r2SCAN+rVV10 run on K3CrPu3S8 in R-3m finished: Cr-3d N(EF) per eV per Cr atom = 0.011, Pu-6d N(EF) per eV per Pu atom = 0.031, Pu-5f N(EF) per eV per Pu atom = 2.43, S-3p N(EF) per eV per S atom = 0.025
r2SCAN meta-GGA run on YMo2N3 in C2/m finished: ρ_calc = 7.23 g/cm³, formation energy ΔEcp relative to the most competing phases = 54 meV per atom, cohesive energy = 5.96 eV atom⁻¹, electronic DOS g(EF) = 0.08 per eV per atom
r2SCAN meta-GGA run on NiSn4 in Ccce finished: real part of the dielectric function at 633 nm = -20, Im(ε) at 633 nm = 38
PET-OMat-S (machine-learned potential) run on TaNi in P4/mmm finished: lowest zone-centre optic mode frequency (negative when imaginary) = 161.1 cm⁻¹